Computed values

At the r²SCAN+rVV10 level, Ac2AsTe in Pmmn shows a conventional cell volume (8 atoms) of 280.9 Å³.